Simulation summary

orthorhombic Zn₂ICl₃ (space group Pmm2)
functional: r2SCAN+rVV10
effective hole mass for density of states calculations: 2.3 m0
effective density of states in the valence band at room temperature: 8.6e+19 cm⁻³
energy separation between the two highest valence bands: 1.80 eV

cubic KSrCoH₆ (space group F4̄3m), yttrium-for-strontium substitution, atomic chemical potentials pinned by the products of host decomposition
functional: r2SCAN with HSE06 band edges
remark: further charges may be stable
defect formation energy at mid-gap: -0.26 eV

orthorhombic KZnMoF₆ (space group Imma)
functional: HSE06
max abs(m) in Mo atomic spheres: 1.74 μ_B

CuMn2O4 (space group Imma)
functional: r2SCAN+U
effective density of states in the valence band at room temperature: 7.8e+19 cm⁻³
energy separation to the next valence band of the same spin: 0.09 eV
depth of the opposite-spin valence-band top below the VBM: 0.38 eV

Ca2CrRhO6 (space group P21/c)
functional: r2SCAN+U
mean Bader charge on calcium atoms: 1.60 e
mean Bader charge on chromium atoms: 1.99 e
mean Bader charge on rhodium atoms: 1.69 e
mean Bader charge on oxygen atoms: -1.15 e

tetragonal MgPb₃S₂SeTe (space group I4mm)
functional: MS1
strong-absorption onset (α = 10 μm⁻¹): 1.605 eV
reflectivity R(λ = 589 nm): 46.00 %
refractive index at a wavelength of 589 nm: 4.620
absorption index k at 589 nm: 1.625
refractive index at a wavelength of 193 nm: 1.252
absorption index k at 193 nm: 1.848

Rh3In (space group Pmmn), (100) surface, 6.8 Å film
functional: PBEsol
work function Φ: 4.8 eV

trigonal CaGeSeO₆ (space group P312)
functional: r2SCAN
clamped-ion dielectric permittivity ε(∞): 3.40
vibrational part of the static dielectric constant: 6.38
real part of the refractive index: 1.84
optical anisotropy Δn: 0.174
below-bandgap Fresnel reflectance: 0.088
electronic contribution to the polarizability: 11.1 Å³ per formula unit